First-principles data

| Compound | Space group | Theory | Remark | Result |
|---|---|---|---|---|
| aluminium trichloride | R-3 | rev-vdW-DF2 | - | cell volume V (hexagonal axes, Z = 6) 534.4 Å³ |
| Ag2AlInW4O16 | P2 | DFT-r2SCAN | - | cell volume V 290.8 Å³; number of formula units Z 1 |
| Ba3SiS5 | I4/mcm | r²SCAN+D3(BJ) | - | cell volume V 955.4 Å³; number of atoms in the cell 36; volume per atom 26.54 Å³ |
| BaCaAg2P2 | P-3m1 | DFT-r2SCAN | - | cell volume V 139.9 Å³; number of formula units Z 1; volume per atom 23.32 Å³ |
| LaBi2FeO6 | R3 | DFT-PBE | - | cell volume V (hexagonal axes) 464.5 Å³; number of atoms in the cell 30 |
| GdTiTeI5 | P1 | DFT-r2SCAN | - | cell volume V 328.5 Å³; number of atoms in the cell 8; volume per atom 41.06 Å³ |
| potassium fluoride | Fm-3m | r²SCAN0 | - | cell volume V 148.6 Å³; number of atoms in the cell 8 |
| cubic barium metatitanate | - | PET-OMat (a learned potential that was trained on PBE), at its own relaxed structure and not DFT's | - | cell volume V (Z = 1) 65.60 Å³ |
| YAlBN3 | P3m1 | DFT-PBE | - | cell volume V 137.8 Å³; number of formula units Z 2; volume per atom 11.48 Å³ |
| CrSeAt | Pmmn | r²SCAN+rVV10 | - | cell volume V 172.0 Å³; number of atoms in the cell 6 |
| pyrophanite (manganese metatitanate) | R-3 | revPBE+D3 | D3 may have made this false | cell volume V (hexagonal axes) 327.6 Å³; number of formula units Z 6 |
| AgAl3 | P63/mmc | r²SCAN+rVV10 | - | cell volume V (Z = 2) 131.9 Å³; volume per atom 16.49 Å³ |
| Rb2BaGeTe4 | P212121 | r²SCAN+rVV10 | - | cell volume V (32 atoms) 1253 Å³ |
| CaDy2Te4 | C2/m | DFT-r2SCAN | - | cell volume V 491.0 Å³; number of formula units Z 2 |
| In3PAsSb | Cm | MACE-MPA-0 (machine-learned potential) | - | cell volume V 732.5 Å³; number of atoms in the cell 24 |
| V2Ru3Ir3 | P-6m2 | PET-MAD-S 1.6 (machine-learned potential) | - | cell volume V (8 atoms) 109.2 Å³; volume per atom 13.64 Å³ |
| double perovskite La2CoIrO6 | - | r²SCAN+U | - | cell volume V (20 atoms) 251.6 Å³ |
| Ba4TiN4 | P-1 | DFT-r2SCAN | - | cell volume V (18 atoms) 381.6 Å³ |
| CsMnO2 | Cmce | PBE+U | - | cell volume V 671.7 Å³; number of atoms in the cell 32; volume per atom 20.99 Å³ |
| wurtzite indium monoantimonide | - | PET-OMAD-S (machine-learned potential) | - | cell volume V 138.4 Å³; number of atoms in the cell 4 |
| TiPtSi | F-43m | PET-MAD-S 1.6 (machine-learned potential) | - | cell volume V (12 atoms) 201.9 Å³; volume per atom 16.83 Å³ |
| MoSn4S10 | C2/m | r²SCAN+rVV10 | - | cell volume V (Z = 2) 673.3 Å³ |
| RuRh4 | R-3m | DFT-PBEsol | - | cell volume V (hexagonal axes, Z = 3) 202.0 Å³ |
| La5NiPb3 | P63/mcm | DFT-r2SCAN | - | cell volume V 579.6 Å³; number of atoms in the cell 18 |